DFT results

At the HSE06 level, KNa2TlF6 (space group R3) shows a calculated minimum direct energy gap of 5.50 eV, a calculated energy gap including spin-orbit interaction of 5.44 eV and a calculated min. direct gap (incl. SOC) of 5.48 eV.
According to r²SCAN+U+rVV10, NaCoCl3 (space group C2/c) has a calculated minimum direct energy gap of 3.52 eV.
According to HSE06, RaMg2OsH8 (space group P42/mmc) has a calculated minimum direct energy gap of 3.43 eV, a calculated energy gap including spin-orbit interaction of 3.15 eV and a calculated min. direct gap (incl. SOC) of 3.17 eV.
At the HSE06 level, Na2Pb3US6 (space group C2/m) shows a calculated minimum direct energy gap of 2.58 eV.
Experiment gives AuCsI3 (I4/mmm) a band gap of 1.31 eV (mixed-valence double perovskite, direct). According to G0W0@PBE, mixed-valence perovskite AuCsI₃ (cell and ions relaxed in r2SCAN+rVV10) has a calculated minimum direct energy gap of 0.85 eV.
According to r²SCAN, EuSrNa₂F₈ (space group I-4m2, tetragonal) has a calculated minimum direct energy gap of 0.21 eV.
At the HSE06 level, In₃Sb₅O₁₂ (space group I-43m, cubic) shows a calculated minimum direct energy gap of 3.55 eV, a calculated energy gap including spin-orbit interaction of 3.54 eV and a calculated min. direct gap (incl. SOC) of 3.54 eV.
According to r²SCAN, HfInCsF₆ (space group P312, trigonal) has a calculated minimum direct energy gap of 4.39 eV and a calculated energy gap including spin-orbit interaction of 4.14 eV.
According to HSE06, EuSrSi₂N₄ (space group I-4, tetragonal) has a calculated minimum direct energy gap of 3.18 eV.
According to r²SCAN+U, VAgO₄ (space group C2/c, monoclinic) has a calculated minimum direct energy gap of 0.93 eV.
At the HSE06 level, SrLi₂AsH (space group Cmcm, orthorhombic) shows a calculated minimum direct energy gap of 2.16 eV and a calculated energy gap including spin-orbit interaction of 1.77 eV.
According to r²SCAN+rVV10, PdC6N2H18Cl2 (space group C2/m) has a calculated minimum direct energy gap of 2.53 eV.